DFT results

crystal & space group & system & method & migration barrier for Li by vacancies, by a learned potential [eV] & migration barrier for Li by vacancies in all three directions, by a learned potential [eV] \\
\hline
spinel LiCrGeO4 & Imma & ion: Li, by: vacancy & the learned potential PET-OMat (on structures that it relaxed and DFT didn't) & 0.30 & 0.66 \\